Simulation summary

SrAu3In3 (space group Pmmn, #59)
functional: DFT-r2SCAN
E_form: -0.6 eV/atom

Li2BiSbS4 (space group Pmma, #51), 2:2 superlattice
functional: vdW-DF-C09
computed energy band gap: 0.0 eV